First-principles data

| Crystal | Space group | System | Method | Remark | Result |
|---|---|---|---|---|---|
| Zn2FeTeO6 | P1 | - | r2SCAN+U | - | volume per atom 10.9 A^3/atom |
| La5BiTe5 | C2/m | - | r2SCAN+rVV10 | - | mean atoms-in-molecules (AIM) basin volume for La 24.5 Å3; mean atoms-in-molecules (AIM) basin volume for Bi 45.7 Å3; mean atoms-in-molecules (AIM) basin volume for Te 47.5 Å3 |
| Hf2AuAl3 | Fmmm | - | r²SCAN | - | optical absorption per unit volume of a small spherical particle in water between 400 and 700 nm 12 μm²/μm³; optical absorption per unit volume of a small spherical particle in water between 700 and 1350 nm 4.8 μm²/μm³ |
| MnP2S6 | R3 | - | r2SCAN+rVV10 | - | M_tot (monolayer) 3 μB per formula unit; geometric thickness of one layer (without vdW radii) 3.13 Å; layer strain upon isolation from the bulk 0.2 %; bulk layer spacing d 6.36 Å; shortest interlayer contact 3.72 Å |
| Zn0.74Ga0.26O1.13 glass | - | - | r2SCAN+rVV10 | a learned potential made the glass | density 5.42 g/cm3 |
| SeS2 | P1 | - | r2SCAN+rVV10 | - | electron effective mass m_n* (density of states) 0.92 mₑ; conduction band effective density of states N_c at 300 K 2.2e+19 per cm³; energy difference between the first and second conduction bands 0.65 eV; m_h* 1.7 mₑ; m_h* (DOS) 3.3 mₑ; effective valence band density of states (300 K) 1.5e+20 per cm³ |
| Sr2YCu2MnO7 | Ima2 | - | r2SCAN+U and PBEsol+U | - | wavenumber ν̃ of the most intense IR line 340 cm⁻¹; band strength A of the most intense IR absorption 1012 km/mol; total infrared intensity 8932 km/mol; highest polar LO phonon frequency 700 cm⁻¹ |
| α-CF4 | C2/c | at 6 GPa | HSE06+BSE | - | ground-state direct-exciton binding energy 3.393 eV; lowest bright exciton energy 10.30 eV; refractive index at 589 nm including excitonic effects 1.416 |
| Ba2CdRuO6 | C2/m | - | r²SCAN | - | density of states at the Fermi energy 0.75 per eV per atom |
| Ba2InWO6 | I4/mmm | - | r2SCAN+U | - | barium 5p occupation number per atom 5.9; mean energy of the filled barium 5p states measured from the valence band edge -12.72 eV; indium 5s occupation number per atom 0.5; mean energy of the filled indium 5s states measured from the valence band edge -7.85 eV; indium 5p occupation number per atom 0.7; mean energy of the filled indium 5p states measured from the valence band edge -5.65 eV |
| C13H13AgN4O3S | P-1 | - | r2SCAN+rVV10 | - | elastic stiffness constant C45 -1.0 GPa; elastic stiffness constant C46 3.4 GPa; elastic stiffness constant C56 0.8 GPa |
| CsMnICl2 | R-3m | - | r2SCAN+U+rVV10 | - | in-plane electron effective mass m*_ab 2.3 mₑ; conduction-band effective mass along c 20 mₑ |
| Al6N5As | R3 | - | r2SCAN0 | - | computed energy gap 4.40 eV |
| GaGeAt | Cmcm | - | HSE06 | - | computed energy gap 0.37 eV |
| Mn2PdPt5 | Pbam | - | r²SCAN | - | density of states at the Fermi energy 0.75 per eV per atom |
| ZnFe2(SeO3)4 | Pc | - | r2SCAN+U | - | bulk modulus B 53 GPa |
| Sc2(CN2)3 | C2/m | - | r²SCAN | - | electronic dielectric constant 5.28; ionic contribution to the dielectric constant 9.35; refractive index (RI) 2.30; double refraction 0.896; reflectivity below the band gap 0.155; clamped-ion polarisability 16.9 Å³ per formula unit |
| Cu2InAlSe4 | I-42m | - | r²SCAN | - | 1D u_rms(Cu) at 298 K 0.136 Å; 1D u_rms(In) at 298 K 0.108 Å; 1D u_rms(Al) at 298 K 0.099 Å; 1D u_rms(Se) at 298 K 0.101 Å |
| K2CrBr4 | P4/mmm | - | r2SCAN+U+rVV10 | - | potassium 3p occupation number per atom 6.0; mean energy of the filled potassium 3p states measured from the valence band edge -12.34 eV; chromium 3d occupation number per atom 4.7; mean energy of the filled chromium 3d states measured from the valence band edge -0.95 eV; bromine 4p occupation number per atom 5.6; mean energy of the filled bromine 4p states measured from the valence band edge -1.73 eV |
| K3Sr5Sm4AsS11 | Pmma | - | r2SCAN+rVV10 | - | formation energy from the elements -2.25 eV atom⁻¹ |
| PbSnO3/Sr0.5Ca0.5SnO3 interface, coherently strained to (001)-oriented PbSnO3 | - | - | a dielectric-dependent hybrid + SOC | - | VBO (first layer − the second layer) 1.28 eV; computed band gap E_g of the first layer 3.00 eV; computed band gap E_g of the second layer 4.33 eV |
| In3GaPAs3 | Amm2 | - | SOGGA11 | - | frequency of the lowest Γ-point optical mode (negative values denote imaginary frequencies) 18.75 cm⁻¹ |
| zinc-blende InP | - | Si_In–v_In pair | HSE06 | Si_In–v_In can rearrange into a lower defect; shallow levels aren't counted | lowest stable net charge -2 e |
| Ba2PtSb2 | C2/m | - | r2SCAN+rVV10 | - | elastic stiffness constant C11 79.2 GPa; elastic stiffness constant C12 26.6 GPa; elastic stiffness constant C13 27.8 GPa; elastic stiffness constant C22 81.6 GPa; elastic stiffness constant C23 34.7 GPa; elastic stiffness constant C33 73.8 GPa |
| ruarsite (RuAsS) | P2_1/c | - | r2SCAN + SOC | - | energy separation of the spin-split valence bands 0.00 meV; valence-band linear Rashba/Dresselhaus spin-splitting coefficient 0.00 eV Å; spin-splitting energy ΔE (CB) 0.00 meV; conduction band spin splitting parameter α_c 0.00 eV Å |
| Co5Ni | P-62m | - | PBEsol | - | electron-phonon resistivity at 300 K 2.6 micro-ohm cm |
| TaVGe4 | C2/m | - | r²SCAN | - | D(E_F) with spin-orbit interaction 0.32 per eV per atom |
| Cu2ZnSiS3Te | Cm | Cm ordering, 50% unlike pairs | PBEsol | - | volume per atom 19.5 A^3/atom |
| Cs2Nb3O5Cl7 | C2/c | - | r2SCAN+rVV10 | - | slope of E_g versus pressure 41.1 meV/GPa; computed hydrostatic deformation potential of the gap (dE_g/dlnV) -1.19 eV; computed volume deformation potential of the minimum direct band gap -1.19 eV; inverse volume compressibility 28.9 GPa |
| Rb2LiVCl6 | C2/m | - | r2SCAN+U | - | magnetization 0.093 T |
| TmAgGe | P-62m | - | r²SCAN | - | ħω_p 1.37 eV; √⟨v_F²⟩ 3.92 ×10⁵ m/s; ρ_0λ product 112 ×10⁻¹⁶ Ω m²; min. plasma freq. 0.91 eV; maximum Drude plasma frequency 2.00 eV; ρ_0λ along the best axis 56.8 ×10⁻¹⁶ Ω m² |
| NiS2 | - | (100) film, about 9 Å thick, with Se for the outermost S | SOGGA | - | computed energy gap 0.00 eV |